{"formula": "NiLaSiN", "sg": "P4/nmm", "xc": "r²SCAN+rVV10", "unit-cell volume [Å³]": 120.9, "number of formula units Z": 2}
{"formula": "PtLi2Si", "sg": "P42/mmc", "xc": "r2SCAN", "conventional cell volume [Å³]": 101.6, "number of formula units Z": 2}